Computed values

According to r²SCAN+rVV10, the 119Sn Mössbauer resonance in CsLaSn$_{2}$Br$_{8}$ (space group P-1) has a δ(Sn) relative to CaSnO$_{3}$ or SnO$_{2}$ of 3.82 mm/s, a ΔE$_{Q}$(Sn) of 1.10 mm/s, an electric field gradient V$_{zz}$ at Sn of -13.1 ×10²¹ V/m² and an EFG asymmetry (Sn) of 0.28.